DFT results

[r2SCAN+rVV10] triclinic LiH6AsO6 (space group P1): magnetic moment per formula unit = 0.00 μB
[r2SCAN] trigonal cadmium zinc oxide (Cd5ZnO6) (space group P31m): total magnetic moment = 0.00 μB per formula unit
[TPSS] tetragonal CrFePd6 intermetallic (space group I4mm) (remark: another spin order may be lower): M_tot per f.u. = 6.78 Bohr magnetons
[r2SCAN+rVV10] K2Sc4SnS8 (space group C2/m): total spin moment = 0.00 μB/formula unit
[PBEsol] tetragonal MnFeCo intermetallic (space group I4mm): total spin moment = 0.00 μB/formula unit
[r2SCAN] rhombohedral calcium hafnium titanium oxide (Ca2HfTiO6) (space group R-3): total magnetic moment per formula unit = 0.00 μB
[r2SCAN+rVV10] Cu2MgSnSe4 (space group I-42m): magnetic moment = 0.00 μB per formula unit
[WC] orthorhombic Fe4PtNi intermetallic (space group Cmmm) (remark: another spin order may be lower): total magnetic moment per formula unit = 10.90 μB
[r2SCAN] tetragonal NbIr2 intermetallic (space group I4_1/amd): net moment = 0.00 μB/formula unit
[r2SCAN] hexagonal cerium palladium antimonide (CePdSb) (space group P6_3/mmc) (remark: other calculations of this phase find no net moment): total spin moment = 1.01 μB/formula unit
[r2SCAN] orthorhombic sodium manganese phosphide (Na2MnP2) (space group Ibam): magnetic moment = 0.00 μB per formula unit
[r2SCAN] cubic OsBe2 intermetallic (space group Fd-3m): magnetic moment = 0.00 μB/formula unit